Simulation summary

formula, space group, method, remark, result
Na4SnS4, P-421c, PBE, -, volume of the unit cell (Z = 2) 441.0 Å³
TaBe2B3, P3m1, PBEsol, -, volume of the unit cell (Z = 1) 52.50 Å³
Ca(OH)I, C2/m, r2SCAN+rVV10, -, volume of the unit cell (Z = 4) 329.1 Å³; volume per atom 20.57 Å³
NaBeAs, P-6m2, mBEEF, -, volume of the unit cell 55.81 Å³; number of atoms in the cell 3
Li4PoTe, P4/mmm, vdW-DF-cx, -, volume of the unit cell 147.9 Å³; number of atoms in the cell 6
AgHg2InSe2S2, Fmm2, r2SCAN+SOC, -, volume of the unit cell 858.2 Å³; number of formula units Z 4; volume per atom 26.82 Å³
ordered Cd0.5Hg0.25Zn0.25S0.25Te0.75, Amm2, Stillinger-Weber (force field), -, volume of the unit cell 477.2 Å³; number of atoms in the cell 16
In3Al2N2As3, Imm2, r²SCAN, -, volume of the unit cell (20 atoms) 405.4 Å³
PdPtHgTe3, C2/m, PBEsol, -, volume of the unit cell (Z = 4) 576.8 Å³
Li2MgSiO4, Pc, r2SCAN+rVV10, -, volume of the unit cell (Z = 2) 162.2 Å³
Sr3In2Cu2O5Se2, I4/mmm, PBEsol, -, volume of the unit cell (28 atoms) 460.1 Å³
Ni7Ag, Fm-3m, r²SCAN, -, volume of the unit cell (32 atoms) 363.9 Å³
ThSb, Pm-3m, r2SCAN+rVV10, -, volume of the unit cell 57.40 Å³; number of formula units Z 1
luzonite Ga0.75Al0.25As, -, r²SCAN, -, volume of the unit cell (8 atoms) 183.3 Å³
C14H24Ge2, C2/m, rVV10, -, volume of the unit cell 783.5 Å³; number of atoms in the cell 80
δ-AuSn, -, r²SCAN, -, volume of the unit cell 92.00 Å³; number of formula units Z 2
K2PdS6, P42/m, r2SCAN+rVV10, -, volume of the unit cell 425.9 Å³; number of atoms in the cell 18; volume per atom 23.66 Å³
BaBiO3, Pm-3m, HSE06, -, volume of the unit cell 82.70 Å³; number of atoms in the cell 5; volume per atom 16.54 Å³
Cd3InTa2Pd18, I4mm, HSE06, -, volume of the unit cell 755.7 Å³; number of atoms in the cell 48
MgIn2C2, P-3m1, r²SCAN, -, volume of the unit cell 76.30 Å³; number of formula units Z 1
BaCa2O3, P-3m1, r²SCAN, -, volume of the unit cell (72 atoms) 1140 Å³
AuCN, R3m, PBEsol+D3(BJ), doubtful: it relaxed to a cell whose proportions differ from the given one's by over 8%, volume of the unit cell (hexagonal axes) 152.9 Å³; number of formula units Z 3
W4Mo3, Fmmm, EAM (force field), -, volume of the unit cell (Z = 4) 443.6 Å³
SmPt3Ge, P4/nmm, r²SCAN, -, volume of the unit cell (10 atoms) 186.0 Å³